{"formula": "orthorhombic FeMo3O6", "sg": "Iba2", "xc": "r2SCAN+U", "unit-cell volume (80 atoms) [Å³]": 959.2}